Calculated properties

Formula & Symmetry & Method & Result \\
\hline
Ti$_3$SiO$_8$ & C222, orthorhombic & rigid-ion Morse (force field) & unit cell volume 259.4 Å³; number of atoms in the cell 24 \\
Zr9TiIn2 & P4/mmm & r2SCAN & unit cell volume (12 atoms) 266.9 Å³ \\